Calculated properties

crystal  space group  theory  volume of the unit cell [Å³]  number of formula units Z
CsMnTiF7  Cmcm  PBE+U  612.0  4